DFT (r2SCAN) predicts that SC16 GaAs (space group Pa3̄) has an average partial charge on gallium by Bader partitioning of 0.72 e and an average partial charge on arsenic by Bader partitioning of -0.72 e. DFT (r2SCAN) predicts that InP has a r2SCAN electron-phonon coupling constant λ at a doping of 0.1 holes per atom of 0.24, a logarithmic average phonon frequency ω_log at 0.1 holes per atom in r2SCAN of 13.8 meV, a r2SCAN-based critical temperature for superconductivity in anisotropic theory under p-type doping of 0.1 holes per atom of 0.0 K and a SC transition temperature (r2SCAN, hole-doped, 0.1 h⁺/atom) of 0.0 K.